DFT results

Task: estimate the r2SCAN+rVV10 result for C₆H₁₀O₃ (space group P1̄).
Answer: electron effective mass along a direction 15° from the reciprocal axis c* 3.5 m_0, electron mass 22° off the a-axis 5.9 m_0 and me* at 16° from [110] 14 m_0

Task: estimate the r2SCAN+U+rVV10 result for WCl₄ (space group P1̄).
Answer: electron effective mass along c 1.4 m_0

Q: What does r2SCAN+rVV10 give for KAg₂PSe₄ (space group I4̄2m)?
A: The effective mass of conduction electrons within the a–b plane is 0.17 m_0 and the electron effective mass along c is 0.26 m_0.

Q: What does r2SCAN+rVV10 give for C₂₃H₃₂O₆ (space group P1)?
A: The conduction-band effective mass along the [110] axis is 2.7 m_0 and the me* at 3° from [11̄0] is 23 m_0.